| crystal | symmetry | case | functional | remark | net moment [μB/atom] |
|---|---|---|---|---|---|
| monoclinic Nd2 O8 P1 V1 | Pc, #7 | - | r2SCAN | 4f moments left out | 0.00 |
| rhombohedral Li2 Mo1 O6 Zr1 | R3, #146 | - | HSE06 | - | 0.00 |
| Th3P4-type La<sub>3</sub>Se<sub>4</sub> | - | - | r2SCAN | - | 0.00 |
| tetragonal Ag2 Hf1 Se4 Tl2 | P4<sub>2</sub>/nnm, #134 | - | r2SCAN+rVV10 | - | 0.00 |
| monoclinic O4 Pr2 | C2/c, #15 | - | r2SCAN | 4f moments left out | 0.00 |
| orthorhombic Al1 Be1 Re3 Si4 | Imm2, #44 | - | HSE06 | - | 0.00 |
| Ca3Sc5Al4 | P4/mmm | - | PBEsol | - | 0.00 |
| Mg2BeP2 | P3m1 | - | r2SCAN | - | 0.00 |
| RbKBe2As2 | P-3m1 | - | r2SCAN+rVV10 | - | 0.00 |
| MnFeO4 | I41md | - | r2SCAN+U | - | 0.17 |
| Li6Ca5In4Br20 | P-3 | - | r2SCAN+rVV10 | - | 0.00 |
| cubic LaPo (lanthanum polonide) | Fm-3m, #225 | - | r2SCAN+rVV10 | - | 0.00 |
| tetragonal Cd1 Na6 Te4 | P-42m, #111 | - | r2SCAN+rVV10 | - | 0.00 |
| C15 LaRu2 | Fd-3m | - | PBE | - | 0.00 |
| orthorhombic Cl7 S1 Sb1 | Fmm2, #42 | - | r2SCAN+D4 | - | 0.00 |
| trigonal Ba1 Ge1 Li2 O4 | P3<sub>1</sub>21, #152 | - | r2SCAN | - | 0.00 |
| monoclinic Cr1 Cu1 F5 | C2/c, #15 | - | r2SCAN+U | the magnetic order is undecided | 0.00 |
| Cs2ZrF6 | Fm-3m | - | r2SCAN | - | 0.00 |
| cubic WF<sub>3</sub> (tungsten(III) fluoride) | Fd-3m, #227 | - | r2SCAN+U+rVV10 | - | 0.00 |
| cubic Cr1 P1 S1 | P2<sub>1</sub>3, #198 | - | PBE | - | 1.00 |
| hexagonal Lu3 Pt5 Si1 | P-62m, #189 | - | PBE | - | 0.00 |
| tetragonal Ge1 P4 Zr1 | I4/mcm, #140 | - | r2SCAN+rVV10 | - | 0.00 |
| monoclinic K3 Na1 O6 Th2 | C2/c, #15 | - | r2SCAN | - | 0.00 |
| hexagonal Co1 Pd1 | P-6m2, #187 | (11-20) slab, film thickness 9.3 Å | PBEsol | - | 1.12 |